Simulation summary

| Compound | Space group | Method | Estimated energy of the trivalent cerium 5d state below the bottom of the conduction band [eV] |
|---|---|---|---|
| La2Si3O9 | P6_3/m | PBEsol, at the ground state's structure | 0.64 |
| gadolinium iodide | R-3 | r2SCAN+U, at the ground state's structure | 0.33 |